| Compound | Space group | Theory | Result |
|---|---|---|---|
| SrIr2Ga9 | #191 | r2SCAN | 4d-projected local density of states at the Fermi level per eV per strontium atom 0.14; 5d-projected local density of states at the Fermi level per eV per iridium atom 0.13; 4s-projected local density of states at the Fermi level per eV per gallium atom 0.019; 4p-projected local density of states at the Fermi level per eV per gallium atom 0.12 |
| LaNiGa2Al4 | #123 | r2SCAN | 5d-projected local density of states at the Fermi level per eV per lanthanum atom 0.21; 4f-projected local density of states at the Fermi level per eV per lanthanum atom 0.099; 3d-projected local density of states at the Fermi level per eV per nickel atom 0.070; 4s-projected local density of states at the Fermi level per eV per gallium atom 0.019; 4p-projected local density of states at the Fermi level per eV per gallium atom 0.17; 3p-projected local density of states at the Fermi level per eV per aluminum atom 0.12 |
| NiV11O18 | #1 | r2SCAN+U | 3d-projected local density of states at the Fermi level per eV per nickel atom 0.034; 3d-projected local density of states at the Fermi level per eV per vanadium atom 0.47; 2p-projected local density of states at the Fermi level per eV per oxygen atom 0.089 |
| MgPd3 | #225 | r2SCAN | 4d-projected local density of states at the Fermi level per eV per palladium atom 0.22 |
| ScPd2Cu | #123 | r2SCAN | 3d-projected local density of states at the Fermi level per eV per scandium atom 0.17; 4d-projected local density of states at the Fermi level per eV per palladium atom 0.075; 3d-projected local density of states at the Fermi level per eV per copper atom 0.081 |
| ordered In0.5Ga4.5Sn | #123 | r2SCAN | 5s-projected local density of states at the Fermi level per eV per indium atom 0.10; 5p-projected local density of states at the Fermi level per eV per indium atom 0.19; 4s-projected local density of states at the Fermi level per eV per gallium atom 0.090; 4p-projected local density of states at the Fermi level per eV per gallium atom 0.26; 5s-projected local density of states at the Fermi level per eV per tin atom 0.070; 5p-projected local density of states at the Fermi level per eV per tin atom 0.35 |
| Ta3Cr2Ru | P4/mmm | r2SCAN | 5d-projected local density of states at the Fermi level per eV per tantalum atom 0.24; 3d-projected local density of states at the Fermi level per eV per chromium atom 0.61; 4d-projected local density of states at the Fermi level per eV per ruthenium atom 0.24 |
| YNi6Sn6 | #71 | r2SCAN | 4d-projected local density of states at the Fermi level per eV per yttrium atom 0.54; 3d-projected local density of states at the Fermi level per eV per nickel atom 0.49; 5s-projected local density of states at the Fermi level per eV per tin atom 0.032; 5p-projected local density of states at the Fermi level per eV per tin atom 0.19 |
| Mn6Ru6Ga3Ge | #166 | r2SCAN | 3d-projected local density of states at the Fermi level per eV per manganese atom 0.46; 4d-projected local density of states at the Fermi level per eV per ruthenium atom 0.70; 4s-projected local density of states at the Fermi level per eV per gallium atom 0.023; 4p-projected local density of states at the Fermi level per eV per gallium atom 0.13; 4s-projected local density of states at the Fermi level per eV per germanium atom 0.022; 4p-projected local density of states at the Fermi level per eV per germanium atom 0.090 |
| ZrFePt2 | #123 | r2SCAN | 4d-projected local density of states at the Fermi level per eV per zirconium atom 0.30; 3d-projected local density of states at the Fermi level per eV per iron atom 0.61; 5d-projected local density of states at the Fermi level per eV per platinum atom 0.17 |
| Y6MgNi2 | Immm | r2SCAN | 4d-projected local density of states at the Fermi level per eV per yttrium atom 1.13; 3d-projected local density of states at the Fermi level per eV per nickel atom 0.37 |
| CaPdAg2 | Cmcm | r2SCAN | 3d-projected local density of states at the Fermi level per eV per calcium atom 0.32; 4d-projected local density of states at the Fermi level per eV per palladium atom 0.16; 4d-projected local density of states at the Fermi level per eV per silver atom 0.036 |
| MgZr5 | #189 | r2SCAN | 4d-projected local density of states at the Fermi level per eV per zirconium atom 0.79 |
| NdMn2Ge2 | #139 | r2SCAN | 5d-projected local density of states at the Fermi level per eV per neodymium atom 0.68; 3d-projected local density of states at the Fermi level per eV per manganese atom 0.49; 4s-projected local density of states at the Fermi level per eV per germanium atom 0.028; 4p-projected local density of states at the Fermi level per eV per germanium atom 0.18 |
| LaScMg2 | #123 | r2SCAN | 5d-projected local density of states at the Fermi level per eV per lanthanum atom 1.53; 4f-projected local density of states at the Fermi level per eV per lanthanum atom 0.14; 3d-projected local density of states at the Fermi level per eV per scandium atom 1.16 |
| La8CuIn2 | #12 | r2SCAN | 5d-projected local density of states at the Fermi level per eV per lanthanum atom 0.80; 4f-projected local density of states at the Fermi level per eV per lanthanum atom 0.098; 3d-projected local density of states at the Fermi level per eV per copper atom 0.10; 5s-projected local density of states at the Fermi level per eV per indium atom 0.016; 5p-projected local density of states at the Fermi level per eV per indium atom 0.21 |
| HfRh2Cu | #225 | r2SCAN | 5d-projected local density of states at the Fermi level per eV per hafnium atom 0.55; 4d-projected local density of states at the Fermi level per eV per rhodium atom 0.69; 3d-projected local density of states at the Fermi level per eV per copper atom 0.26 |
| FeCo6Ge | #187 | r2SCAN | 3d-projected local density of states at the Fermi level per eV per iron atom 0.61; 3d-projected local density of states at the Fermi level per eV per cobalt atom 1.12; 4s-projected local density of states at the Fermi level per eV per germanium atom 0.044; 4p-projected local density of states at the Fermi level per eV per germanium atom 0.27 |
| HfMnB4 | #191 | r2SCAN | 5d-projected local density of states at the Fermi level per eV per hafnium atom 0.16; 3d-projected local density of states at the Fermi level per eV per manganese atom 0.33; 2p-projected local density of states at the Fermi level per eV per boron atom 0.054 |
| Sr2CaPt4Ga3 | P-4m2 | r2SCAN | 4d-projected local density of states at the Fermi level per eV per strontium atom 0.36; 3d-projected local density of states at the Fermi level per eV per calcium atom 0.27; 5d-projected local density of states at the Fermi level per eV per platinum atom 0.35; 4s-projected local density of states at the Fermi level per eV per gallium atom 0.058; 4p-projected local density of states at the Fermi level per eV per gallium atom 0.53 |
| Mo3PtGaN | #198 | r2SCAN | 4d-projected local density of states at the Fermi level per eV per molybdenum atom 0.93; 5d-projected local density of states at the Fermi level per eV per platinum atom 0.29; 4s-projected local density of states at the Fermi level per eV per gallium atom 0.023; 4p-projected local density of states at the Fermi level per eV per gallium atom 0.13; 2p-projected local density of states at the Fermi level per eV per nitrogen atom 0.096 |
| LaY2MgO | P4/mmm | r2SCAN | 5d-projected local density of states at the Fermi level per eV per lanthanum atom 0.99; 4f-projected local density of states at the Fermi level per eV per lanthanum atom 0.088; 4d-projected local density of states at the Fermi level per eV per yttrium atom 0.93; 2p-projected local density of states at the Fermi level per eV per oxygen atom 0.042 |
| Sr2PtGa3 | #187 | r2SCAN | 4d-projected local density of states at the Fermi level per eV per strontium atom 0.57; 5d-projected local density of states at the Fermi level per eV per platinum atom 0.31; 4s-projected local density of states at the Fermi level per eV per gallium atom 0.024; 4p-projected local density of states at the Fermi level per eV per gallium atom 0.58 |
| AgGa4Al7 | P-3m1 | r2SCAN | 4d-projected local density of states at the Fermi level per eV per silver atom 0.057; 4s-projected local density of states at the Fermi level per eV per gallium atom 0.12; 4p-projected local density of states at the Fermi level per eV per gallium atom 0.25; 3p-projected local density of states at the Fermi level per eV per aluminum atom 0.25 |